Calculated properties

* magnesite (MgCO3) (space group R-3c), holes: HSE06 + spin-orbit coupling absolute Seebeck coefficient S(T = 600 K) at doping level N = 1e+18 cm⁻³ 882 uV/K, absolute Seebeck coefficient S(T = 600 K) at doping level N = 1e+19 cm⁻³ 684 uV/K, absolute Seebeck coefficient S(T = 600 K) at doping level N = 1e+20 cm⁻³ 485 uV/K, absolute Seebeck coefficient S(T = 600 K) at doping level N = 1e+21 cm⁻³ 287 uV/K
* Ag<sub>2</sub>SrSiSe<sub>2</sub>S<sub>2</sub> (space group C2), valence-band holes: HSE06 + spin-orbit coupling absolute Seebeck coefficient S(T = 600 K) at doping level N = 1e+18 cm⁻³ 466 uV/K, absolute Seebeck coefficient S(T = 600 K) at doping level N = 1e+19 cm⁻³ 272 uV/K, absolute Seebeck coefficient S(T = 600 K) at doping level N = 1e+20 cm⁻³ 107 uV/K
* PtPd<sub>2</sub>ZnO<sub>6</sub> (space group Cmmm), valence-band holes: HSE06 + spin-orbit coupling absolute Seebeck coefficient S(T = 600 K) at doping level N = 1e+18 cm⁻³ 62 uV/K, absolute Seebeck coefficient S(T = 600 K) at doping level N = 1e+19 cm⁻³ 125 uV/K, absolute Seebeck coefficient S(T = 600 K) at doping level N = 1e+20 cm⁻³ 240 uV/K, absolute Seebeck coefficient S(T = 600 K) at doping level N = 1e+21 cm⁻³ 93 uV/K
* In<sub>2</sub>Ag<sub>2</sub>SiS<sub>6</sub> (space group Cc), valence-band holes: HSE06 + spin-orbit coupling absolute Seebeck coefficient S(T = 600 K) at doping level N = 1e+18 cm⁻³ 669 uV/K, absolute Seebeck coefficient S(T = 600 K) at doping level N = 1e+19 cm⁻³ 472 uV/K, absolute Seebeck coefficient S(T = 600 K) at doping level N = 1e+20 cm⁻³ 283 uV/K, absolute Seebeck coefficient S(T = 600 K) at doping level N = 1e+21 cm⁻³ 134 uV/K
* BiInTa2O8 (space group P-1), electrons: r²SCAN + spin-orbit coupling absolute Seebeck coefficient S(T = 600 K) at doping level N = 1e+18 cm⁻³ -744 uV/K, absolute Seebeck coefficient S(T = 600 K) at doping level N = 1e+19 cm⁻³ -546 uV/K, absolute Seebeck coefficient S(T = 600 K) at doping level N = 1e+20 cm⁻³ -348 uV/K, absolute Seebeck coefficient S(T = 600 K) at doping level N = 1e+21 cm⁻³ -148 uV/K
* TiSc<sub>2</sub>O<sub>5</sub> (space group Cmc2<sub>1</sub>), valence-band holes: r²SCAN + spin-orbit coupling absolute Seebeck coefficient S(T = 600 K) at doping level N = 1e+18 cm⁻³ 751 uV/K, absolute Seebeck coefficient S(T = 600 K) at doping level N = 1e+19 cm⁻³ 553 uV/K, absolute Seebeck coefficient S(T = 600 K) at doping level N = 1e+20 cm⁻³ 358 uV/K, absolute Seebeck coefficient S(T = 600 K) at doping level N = 1e+21 cm⁻³ 180 uV/K
* BaSe<sub>2</sub>S (space group P-42<sub>1</sub>m), valence-band holes: r²SCAN + spin-orbit coupling (remark: The undoped crystal's own electrons and holes change the coefficient by 10 μV/K or more up to 10¹⁸ per cm³ at 900 K, and the second set's often at heavier doping and lower temperature too. Those values hang on the gap, and on giving electrons and holes the same relaxation time. r2SCAN usually makes a gap too narrow. HSE06 gives these bands a gap of 1.86 eV) absolute Seebeck coefficient S(T = 600 K) at doping level N = 1e+18 cm⁻³ 763 uV/K, absolute Seebeck coefficient S(T = 600 K) at doping level N = 1e+19 cm⁻³ 565 uV/K, absolute Seebeck coefficient S(T = 600 K) at doping level N = 1e+20 cm⁻³ 372 uV/K, absolute Seebeck coefficient S(T = 600 K) at doping level N = 1e+21 cm⁻³ 198 uV/K
* Sb<sub>2</sub>Se<sub>2</sub>S (space group R-3m), conduction-band electrons: r²SCAN + spin-orbit coupling (remark: The undoped crystal's own electrons and holes change the coefficient by 10 μV/K or more up to 10¹⁸ per cm³ at 300 K, up to 10¹⁹ at 600 K and up to 10¹⁹ at 900 K, and the second set's often at heavier doping and lower temperature too. Those values, of which some even have their sign reversed, hang on the gap, and on giving electrons and holes the same relaxation time. r2SCAN usually makes a gap too narrow. HSE06 gives these bands a gap of 0.18 eV) absolute Seebeck coefficient S(T = 600 K) at doping level N = 1e+19 cm⁻³ -153 uV/K, absolute Seebeck coefficient S(T = 600 K) at doping level N = 1e+20 cm⁻³ -94 uV/K
* Lu2Ta2O7 (space group Fd-3m), holes: r²SCAN + spin-orbit coupling (remark: The undoped crystal's own electrons and holes change the coefficient by 10 μV/K or more up to 10²⁰ per cm³ at 300 K, up to 10²¹ at 600 K and up to 10²¹ at 900 K, and the second set's often at heavier doping and lower temperature too. Those values hang on the overlap, and on giving electrons and holes the same relaxation time. r2SCAN can close a real gap. HSE06 gives these bands no gap) absolute Seebeck coefficient S(T = 600 K) at doping level N = 1e+18 cm⁻³ 10 uV/K, absolute Seebeck coefficient S(T = 600 K) at doping level N = 1e+19 cm⁻³ 10 uV/K, absolute Seebeck coefficient S(T = 600 K) at doping level N = 1e+20 cm⁻³ 14 uV/K, absolute Seebeck coefficient S(T = 600 K) at doping level N = 1e+21 cm⁻³ 32 uV/K
* NiWP<sub>2</sub> (space group P6<sub>3</sub>/mmc), conduction-band electrons: HSE06 + spin-orbit coupling absolute Seebeck coefficient S(T = 600 K) at doping level N = 1e+21 cm⁻³ -7 uV/K
* rutile (TiO<sub>2</sub>), valence-band holes: r²SCAN + spin-orbit coupling absolute Seebeck coefficient S(T = 600 K) at doping level N = 1e+18 cm⁻³ 682 uV/K, absolute Seebeck coefficient S(T = 600 K) at doping level N = 1e+19 cm⁻³ 484 uV/K, absolute Seebeck coefficient S(T = 600 K) at doping level N = 1e+20 cm⁻³ 287 uV/K, absolute Seebeck coefficient S(T = 600 K) at doping level N = 1e+21 cm⁻³ 110 uV/K
* MgLi<sub>2</sub>Br<sub>4</sub> (space group Cmmm), valence-band holes: r²SCAN + spin-orbit coupling absolute Seebeck coefficient S(T = 600 K) at doping level N = 1e+18 cm⁻³ 747 uV/K, absolute Seebeck coefficient S(T = 600 K) at doping level N = 1e+19 cm⁻³ 549 uV/K, absolute Seebeck coefficient S(T = 600 K) at doping level N = 1e+20 cm⁻³ 352 uV/K, absolute Seebeck coefficient S(T = 600 K) at doping level N = 1e+21 cm⁻³ 166 uV/K
* Ba2PCl (space group R-3m), electrons: r²SCAN + spin-orbit coupling absolute Seebeck coefficient S(T = 600 K) at doping level N = 1e+18 cm⁻³ -601 uV/K, absolute Seebeck coefficient S(T = 600 K) at doping level N = 1e+19 cm⁻³ -403 uV/K, absolute Seebeck coefficient S(T = 600 K) at doping level N = 1e+20 cm⁻³ -213 uV/K, absolute Seebeck coefficient S(T = 600 K) at doping level N = 1e+21 cm⁻³ -70 uV/K
* Cd<sub>2</sub>OsC<sub>6</sub>N<sub>6</sub> (space group P-31m), conduction-band electrons: HSE06 + spin-orbit coupling absolute Seebeck coefficient S(T = 600 K) at doping level N = 1e+18 cm⁻³ -558 uV/K, absolute Seebeck coefficient S(T = 600 K) at doping level N = 1e+19 cm⁻³ -363 uV/K, absolute Seebeck coefficient S(T = 600 K) at doping level N = 1e+20 cm⁻³ -191 uV/K, absolute Seebeck coefficient S(T = 600 K) at doping level N = 1e+21 cm⁻³ -108 uV/K
* PtLi<sub>2</sub>H<sub>6</sub> (space group Fm-3m), valence-band holes: HSE06 + spin-orbit coupling absolute Seebeck coefficient S(T = 600 K) at doping level N = 1e+18 cm⁻³ 790 uV/K, absolute Seebeck coefficient S(T = 600 K) at doping level N = 1e+19 cm⁻³ 592 uV/K, absolute Seebeck coefficient S(T = 600 K) at doping level N = 1e+20 cm⁻³ 394 uV/K, absolute Seebeck coefficient S(T = 600 K) at doping level N = 1e+21 cm⁻³ 199 uV/K
* InCuGeSe<sub>4</sub> (space group I-4), conduction-band electrons: r²SCAN + spin-orbit coupling absolute Seebeck coefficient S(T = 600 K) at doping level N = 1e+18 cm⁻³ -367 uV/K, absolute Seebeck coefficient S(T = 600 K) at doping level N = 1e+19 cm⁻³ -187 uV/K, absolute Seebeck coefficient S(T = 600 K) at doping level N = 1e+20 cm⁻³ -100 uV/K, absolute Seebeck coefficient S(T = 600 K) at doping level N = 1e+21 cm⁻³ -73 uV/K
* BaBi<sub>6</sub>O<sub>20</sub>P<sub>4</sub> (space group P-1), conduction-band electrons: r²SCAN + spin-orbit coupling absolute Seebeck coefficient S(T = 600 K) at doping level N = 1e+18 cm⁻³ -734 uV/K, absolute Seebeck coefficient S(T = 600 K) at doping level N = 1e+19 cm⁻³ -535 uV/K, absolute Seebeck coefficient S(T = 600 K) at doping level N = 1e+20 cm⁻³ -336 uV/K, absolute Seebeck coefficient S(T = 600 K) at doping level N = 1e+21 cm⁻³ -134 uV/K
* CuMgYP<sub>2</sub> (space group P3m1), valence-band holes: HSE06 + spin-orbit coupling absolute Seebeck coefficient S(T = 600 K) at doping level N = 1e+18 cm⁻³ 520 uV/K, absolute Seebeck coefficient S(T = 600 K) at doping level N = 1e+19 cm⁻³ 326 uV/K, absolute Seebeck coefficient S(T = 600 K) at doping level N = 1e+20 cm⁻³ 147 uV/K, absolute Seebeck coefficient S(T = 600 K) at doping level N = 1e+21 cm⁻³ 54 uV/K
* YScB<sub>2</sub>O<sub>6</sub> (space group R-3), valence-band holes: HSE06 + spin-orbit coupling absolute Seebeck coefficient S(T = 600 K) at doping level N = 1e+18 cm⁻³ 809 uV/K, absolute Seebeck coefficient S(T = 600 K) at doping level N = 1e+19 cm⁻³ 610 uV/K, absolute Seebeck coefficient S(T = 600 K) at doping level N = 1e+20 cm⁻³ 413 uV/K, absolute Seebeck coefficient S(T = 600 K) at doping level N = 1e+21 cm⁻³ 219 uV/K
* Mo<sub>2</sub>SeS<sub>3</sub> (space group P3m1), valence-band holes: HSE06 + spin-orbit coupling absolute Seebeck coefficient S(T = 600 K) at doping level N = 1e+18 cm⁻³ 547 uV/K, absolute Seebeck coefficient S(T = 600 K) at doping level N = 1e+19 cm⁻³ 350 uV/K, absolute Seebeck coefficient S(T = 600 K) at doping level N = 1e+20 cm⁻³ 164 uV/K, absolute Seebeck coefficient S(T = 600 K) at doping level N = 1e+21 cm⁻³ 64 uV/K
* SnAu<sub>4</sub>P<sub>10</sub> (space group R3m), valence-band holes: r²SCAN + spin-orbit coupling (remark: The undoped crystal's own electrons and holes change the coefficient by 10 μV/K or more up to 10²⁰ per cm³ at 300 K, up to 10²⁰ at 600 K and up to 10²¹ at 900 K, and the second set's often at heavier doping and lower temperature too. Those values, of which some even have their sign reversed, hang on the overlap, and on giving electrons and holes the same relaxation time. r2SCAN can close a real gap. HSE06 gives these bands no gap) absolute Seebeck coefficient S(T = 600 K) at doping level N = 1e+18 cm⁻³ -6 uV/K, absolute Seebeck coefficient S(T = 600 K) at doping level N = 1e+19 cm⁻³ -4 uV/K, absolute Seebeck coefficient S(T = 600 K) at doping level N = 1e+20 cm⁻³ 5 uV/K, absolute Seebeck coefficient S(T = 600 K) at doping level N = 1e+21 cm⁻³ 51 uV/K
* HfIn<sub>3</sub>Y<sub>3</sub>Se<sub>8</sub> (space group R-3m), conduction-band electrons: r²SCAN + spin-orbit coupling (remark: The undoped crystal's own electrons and holes change the coefficient by 10 μV/K or more up to 10¹⁹ per cm³ at 600 K and up to 10¹⁹ at 900 K, and the second set's often at heavier doping and lower temperature too. Those values, of which some even have their sign reversed, hang on the gap, and on giving electrons and holes the same relaxation time. r2SCAN usually makes a gap too narrow. HSE06 gives these bands a gap of 0.60 eV) absolute Seebeck coefficient S(T = 600 K) at doping level N = 1e+18 cm⁻³ -5 uV/K, absolute Seebeck coefficient S(T = 600 K) at doping level N = 1e+19 cm⁻³ -335 uV/K, absolute Seebeck coefficient S(T = 600 K) at doping level N = 1e+20 cm⁻³ -179 uV/K, absolute Seebeck coefficient S(T = 600 K) at doping level N = 1e+21 cm⁻³ -54 uV/K
* CaGeSe<sub>2</sub> (space group Pm), valence-band holes: r²SCAN + spin-orbit coupling (remark: The undoped crystal's own electrons and holes change the coefficient by 10 μV/K or more up to 10¹⁸ per cm³ at 900 K, and the second set's often at heavier doping and lower temperature too. Those values hang on the gap, and on giving electrons and holes the same relaxation time. r2SCAN usually makes a gap too narrow. HSE06 gives these bands a gap of 1.05 eV) absolute Seebeck coefficient S(T = 600 K) at doping level N = 1e+18 cm⁻³ 529 uV/K, absolute Seebeck coefficient S(T = 600 K) at doping level N = 1e+19 cm⁻³ 339 uV/K, absolute Seebeck coefficient S(T = 600 K) at doping level N = 1e+20 cm⁻³ 184 uV/K, absolute Seebeck coefficient S(T = 600 K) at doping level N = 1e+21 cm⁻³ 72 uV/K
* Cr<sub>2</sub>CaSrO<sub>8</sub> (space group I-4m2), valence-band holes: r²SCAN + spin-orbit coupling (remark: The holes are so heavy that they may hop rather than move in bands, which the calculation assumes) absolute Seebeck coefficient S(T = 600 K) at doping level N = 1e+18 cm⁻³ 858 uV/K, absolute Seebeck coefficient S(T = 600 K) at doping level N = 1e+19 cm⁻³ 660 uV/K, absolute Seebeck coefficient S(T = 600 K) at doping level N = 1e+20 cm⁻³ 462 uV/K, absolute Seebeck coefficient S(T = 600 K) at doping level N = 1e+21 cm⁻³ 268 uV/K